DFT results

Formula; Symmetry; Functional; Result
tetragonal Ca3HfO7Sn; I4mm; MACE-MPA-0 (machine-learned potential); unit cell volume (24 atoms) 335.8 Å³
cubic CdCs2I6Sn; Fm-3m; r²SCAN; cell volume V (Z = 4) 1818 Å³
Y2Cu2Cd; P4/mbm; r²SCAN; unit cell volume (10 atoms) 210.0 Å³
orthorhombic B2Be3Mn2; Cmmm; r²SCAN; "conventional cell volume 116.2 Å³; number of formula units Z 2"
Li2NiOF2; P4/nmm; r2SCAN+rVV10; "cell volume V (12 atoms) 100.8 Å³; volume per atom 8.400 Å³"
rhombohedral copper chromium diselenide; R3m; r²SCAN; "volume of the unit cell (hexagonal axes, 12 atoms) 229.1 Å³; volume per atom 19.09 Å³"
w-boron nitride; P63mc; LDA; "volume of the conventional unit cell 23.07 Å³; number of atoms in the cell 4"
trigonal BiBr2Sn; P-3m1; vdW-DF-cx; "volume of the unit cell 275.6 Å³; number of formula units Z 2"
rhombohedral AgGa; R-3m; HSE06; "conventional cell volume (hexagonal axes) 104.7 Å³; number of atoms in the cell 6; volume per atom 17.45 Å³"
orthorhombic AuHfN; Pmmn; r²SCAN; volume of the conventional unit cell (6 atoms) 95.75 Å³
orthorhombic Bi2Ca; Cmcm; r²SCAN; cell volume V (12 atoms) 374.3 Å³
monoclinic CuNb6Ni2Pt3; C2/m; r²SCAN; unit cell volume (24 atoms) 366.7 Å³
monoclinic strontium acetylide; P2; PBEsol; unit-cell volume (12 atoms) 199.2 Å³
4H-zinc monosulfide; -; optB88-vdW; "unit cell volume 160.6 Å³; number of atoms in the cell 8"
Zr2Sb2O7; P42/ncm; r²SCAN; "unit cell volume (Z = 4) 558.4 Å³; volume per atom 12.69 Å³"
rhombohedral Te3Zr2; R-3c; r2SCAN+rVV10; conventional cell volume (hexagonal axes, Z = 6) 882.3 Å³